DFT results

RbAsSe₂ in C2/c was studied in r2SCAN+rVV10, where its electron density of states mass equals 2.3 m_e, its effective density of conduction states at 300 K equals 8.8e+19 per cm³, its distance to the next conduction band equals 0.00 eV, its hole mass equals 2.2 m_e, its hole density of states mass equals 3.3 m_e and its effective density of valence states at 300 K equals 1.5e+20 per cm³.

Within DFT (r2SCAN), Rb2WO4 in C2/m is found to have an electron density of states mass of 0.55 m_e, an effective density of conduction states at 300 K of 1e+19 per cm³, a distance to the next conduction band of 0.37 eV, a hole mass of 6.6 m_e, a hole density of states mass of 5.2 m_e and an effective density of valence states at 300 K of 3e+20 per cm³.

Within r2SCAN+rVV10, TmGdH₂Cl₄ in P6̄m2 is found to have an electron density of states mass of 18 m_e, an effective density of conduction states at 300 K of 1.9e+21 per cm³, a distance to the next conduction band of its spin of 0.00 eV, a hole mass of 2.6 m_e, a hole density of states mass of 2.9 m_e and an effective density of valence states at 300 K of 1.2e+20 per cm³.

MoNaKF₆ in P3̄1c was studied in r2SCAN+U, where its electron density of states mass equals 11 m_e, its effective density of conduction states at 300 K equals 8.8e+20 per cm³, its distance to the next conduction band of its spin equals 0.00 eV, its distance to the conduction bottom of the other spin equals 1.07 eV, its hole density of states mass equals 25 m_e and its effective density of valence states at 300 K equals 3.2e+21 per cm³.

Within r2SCAN+rVV10, AuK₂Sb in Cmcm is found to have an electron density of states mass of 0.43 m_e, an effective density of conduction states at 300 K of 7e+18 per cm³, a distance to the next conduction band of 0.40 eV, a hole mass of 1.6 m_e, a hole density of states mass of 1.5 m_e and an effective density of valence states at 300 K of 4.8e+19 per cm³.

magnesium manganite in Cc was studied in r2SCAN+U, where its electron density of states mass equals 2.5 m_e, its effective density of conduction states at 300 K equals 1e+20 per cm³, its distance to the next conduction band of its spin equals 0.00 eV, its hole mass equals 3.2 m_e, its hole density of states mass equals 4.5 m_e and its effective density of valence states at 300 K equals 2.4e+20 per cm³.

Within DFT (r2SCAN), Al₂Ca₅Ge₂N₈ in Pbcn is found to have an electron density of states mass of 0.37 m_e, an effective density of conduction states at 300 K of 5.6e+18 per cm³, a distance to the next conduction band of 0.14 eV, a hole mass of 1.1 m_e, a hole density of states mass of 2.4 m_e and an effective density of valence states at 300 K of 9.1e+19 per cm³.

Within r2SCAN+U, double perovskite Ba2NiMoO6 in Fm-3m is found to have an electron density of states mass of 4.5 m_e, an effective density of conduction states at 300 K of 2.4e+20 per cm³, a distance to the next conduction band of its spin of 0.13 eV, a hole mass of 2.6 m_e, a hole density of states mass of 7.4 m_e and an effective density of valence states at 300 K of 5.1e+20 per cm³.